Calculated properties

| Formula | Symmetry | System | Theory | Remark | Result |
|---|---|---|---|---|---|
| Co3NiB4 | Pm | - | r2SCAN | - | Co 3d partial density of states at the Fermi level per eV per Co atom 0.64; Ni 3d partial density of states at the Fermi level per eV per Ni atom 0.39; B 2p partial density of states at the Fermi level per eV per B atom 0.12 |
| Ho on top of AlGaN2(000-1) | - | - | r2SCAN with HSE06 band edges | this method failed its lab check; 4f levels left out | Schottky barrier Φ_n 1.45 eV; Schottky barrier Φ_p 2.73 eV |
| Ba2PdAu4Ga3 | P-4m2 | - | r2SCAN | - | electric field gradient V_zz at Ba -1.42 ×10²¹ V/m²; abs(C_Q) for Ba 8.10 MHz; highest NQR transition frequency for Ba 4.05 MHz; electric field gradient V_zz at Pd 1.78 ×10²¹ V/m²; EFG asymmetry parameter η at the Pd site 0.00 |
| KGeIO6 | P312 | - | r2SCAN | - | electric field gradient V_zz at O 13.7 ×10²¹ V/m²; EFG asymmetry parameter η at the O site 0.63; abs(C_Q) for O 8.48 MHz; highest NQR transition frequency for O 2.39 MHz |
| Mg2Ag7InSb2 | Cmmm | - | r2SCAN | - | hyperbolic bandwidth 0.00 eV; mean imaginary part of the interband dielectric function from 800 to 2500 nm 50 |
| Ti2C(110)/TiS3(001) junction | - | - | r2SCAN+rVV10 | this method failed a lab check: work of separation | work per unit area to separate the interface into two free surfaces 5.00 J/m^2 |
| C15H7F3N2OS | P-1 | - | r2SCAN+rVV10 | - | mean Bader effective charge Q_B of C 0.32 e; mean Bader effective charge Q_B of H 0.10 e; mean Bader effective charge Q_B of O -1.18 e; mean Bader effective charge Q_B of N -1.26 e; mean Bader effective charge Q_B of S 0.15 e; mean Bader effective charge Q_B of F -0.67 e |
| Mg3AlMo4N8 | P6_3/mmc | V_N (q = 0) | r2SCAN | - | change in net magnetic moment per vacancy 0.00 Bohr magnetons |
| Cs2CeFe2O6 | R-3m | - | r2SCAN+U | - | maximum spin moment within an atomic sphere 3.57 Bohr magnetons |
| Ba3Al2P4 | Pnma | evaluated at temperature T = 600 K | r2SCAN+rVV10 | - | a-axis κ_ph within one 100 nm crystallite 0.65 W m⁻¹ K⁻¹; grain-interior phonon thermal conductivity parallel to b at 100 nm grain size 1.0 W m⁻¹ K⁻¹; lattice thermal conductivity along the c axis within a single 100 nm grain 0.67 W m⁻¹ K⁻¹ |
| Fe3Pd2Pt | Cmmm | - | r2SCAN | - | stiffness matrix element C44 99.2 GPa; stiffness matrix element C55 96.8 GPa; stiffness matrix element C66 128 GPa |
| BaCaSi | Pnma | (001)-oriented surface, Ba-terminated, with Si beneath | r2SCAN | - | surface relaxation Δz of the outer Ba atoms (relative to the slab center, outward positive) 0.17 Å |
| Pd3AgAu4 | C2/m | - | r2SCAN | - | volume-normalized absorption cross section of a small nanosphere in water (400–700 nm) 21 μm²/μm³; volume-normalized absorption cross section of a small nanosphere in water (700–1350 nm) 5.0 μm²/μm³ |
| C6H6 | Pbca | +0.75% biaxial strain in the (010) plane | r2SCAN+D3(BJ) | - | longest H–X distance (X = first-shell neighbor) 1.084 Å; out-of-plane strain normal to (010) -0.790 % |
| V6Ga2C | I4/mmm | - | r2SCAN | - | d ln M/d ln V 5.90; bulk modulus B 183 GPa |
| K2LaNpS4 | P2/m | - | HSE06 | - | calculated bandgap energy 1.9 eV |
| Hf3Ti3NiSb2 | P-62m | - | r2SCAN | - | absolute value of the spin moment μ_S at the Ni site (SOC included) 0.15 Bohr magnetons |
| NiInTiSe3 | P2_1/m | - | r2SCAN | - | stiffness matrix element C46 5.2 GPa |
| Cd6SeTe5 | Pmm2 | - | HSE06 | - | mean atomic volume 34 Å3/atom |
| Mg5GaSn | P4/mmm | - | r2SCAN | - | number of electrons in occupied 4s states per Ga atom 1.6; occupied Ga 4s band centre relative to E_F -6.88 eV; number of electrons in occupied 4p states per Ga atom 4.1; occupied Ga 4p band centre relative to E_F -2.58 eV; number of electrons in occupied 5s states per Sn atom 1.8; occupied Sn 5s band centre relative to E_F -7.92 eV |
| K2NaTlO3 | P2_1/c | - | G0W0 with the Bethe-Salpeter equation (from r2SCAN) | - | calculated E_g^opt (G0W0+BSE) 2.71 eV; energy of the lowest-lying direct excitonic state at the G₀W₀+BSE level 2.71 eV; calculated exciton binding energy included in the optical gap 0.62 eV |
| KSr2Bi | Cmcm | - | r2SCAN+rVV10 | - | formation energy -0.6 eV/atom |
| BaHI | P4/nmm | - | derived from HSE06, and from the study of self-trapping (r2SCAN+rVV10, with the carrier's self-interaction removed), with any spin-orbit correction | - | calculated band gap (including any spin-orbit correction) minus the self-trapped hole level depth 0.65 eV |
| ZrTi3Cu2 | P4mm | - | r2SCAN | - | incompressibility 128 GPa |